Calculated properties

Crystal, Symmetry, Theory, Result
RbLaZr2O6, "Amm2, no. 38", SevenNet-0 (machine-learned potential), conventional cell volume (20 atoms) 298.6 Å³; volume per atom 14.93 Å³
CuMn2F6, "Cmmm, no. 65", r2SCAN+U, volume of the unit cell (Z = 2) 264.2 Å³
Zr8Ni3Ag, "P4/mmm, no. 123", r²SCAN, unit cell volume (12 atoms) 230.3 Å³; volume per atom 19.19 Å³
MgLaYAl, "F-43m, no. 216", AM05, unit cell volume (Z = 4) 417.8 Å³
IrNi3Si4, Pm, PBEsol, unit cell volume 100.0 Å³; number of formula units Z 1; volume per atom 12.50 Å³
Sc3Zn4Al2, C2/m, PET-OMat-S (machine-learned potential), cell volume 323.4 Å³; number of atoms in the cell 18
IrP2O5, "P321, no. 150", r2SCAN+rVV10, cell volume (Z = 9) 954.7 Å³; volume per atom 13.26 Å³
Cd3HgSeS3, "Ima2, no. 46", PBEsol, volume of the unit cell 826.0 Å³; number of formula units Z 4; volume per atom 25.81 Å³
CaAu2In, "Fm-3m, no. 225", TPSS, unit cell volume (16 atoms) 340.5 Å³
Li2Sb2O3Te3, "R3, no. 146", PBEsol, "unit cell volume (hexagonal axes, 30 atoms) 617.7 Å³"
NbPtAuZn, "P4mm, no. 99", r²SCAN, unit cell volume (Z = 1) 63.32 Å³
AlGaSe3, "Pmm2, no. 25", PBEsol, cell volume V 245.9 Å³; number of formula units Z 2; volume per atom 24.59 Å³